Simulation summary

| formula | symmetry | system | theory | remark | result |
|---|---|---|---|---|---|
| MoNi2Pd | P4/mmm, tetragonal | - | DFT (r2SCAN) | - | mean atoms-in-molecules (AIM) basin volume for Mo 13.5 Å3; mean atoms-in-molecules (AIM) basin volume for Ni 11.4 Å3; mean atoms-in-molecules (AIM) basin volume for Pd 15.0 Å3 |
| MgGa2SnO6 | R3, rhombohedral | - | DFT (r2SCAN) | - | maximum longitudinal piezoelectric coefficient e33* 1.07 C/m2; highest longitudinal piezoelectric charge constant d 5.1 pC/N; largest shear piezoelectric strain coefficient 9.3 pC/N; absolute value of the hydrostatic piezoelectric modulus dh 3.8 pC/N; maximum longitudinal g coefficient 44.3 mV m/N; max. coupling kt² 3.2 % |
| ordered Nb3In0.5Al0.5 | Pm-3, cubic | - | DFT (r2SCAN) | - | computed energy band gap 0.00 eV |
| CsEuF3 | Pm-3m | - | DFT (r2SCAN) | - | europium site moment 6.72 Bohr magnetons |
| V3PdCu | I4mm, tetragonal | +3% biaxial (001) strain at constant perpendicular cell length | DFT (PBEsol) | - | density of electronic states g(E) within roughly 0.2 eV on either side of the Fermi level 0.921 states/eV per atom; strain energy Es 28.41 meV per atom; direction-averaged in-plane stress σip (positive for tension) 11.21 GPa |
| VPd3Pt4 | I4/mmm | - | DFT (r2SCAN) | - | minimum palladium–platinum bond distance d_min 2.70 angstrom; minimum vanadium–platinum bond distance d_min 2.70 angstrom; shortest Pd–Pd bond length 2.76 angstrom |
| ε-InSe | - | - | DFT (r2SCAN) | signs depend on the cell's orientation | frequency-doubling coefficient d22 -38.9 pm/V |
| RaPo | Fm-3m, cubic | - | DD-RSH-CAM with spin-orbit coupling | - | computed difference between the lowest direct and fundamental band gaps (E_dir − Eg) in DD-RSH-CAM 0.00 eV |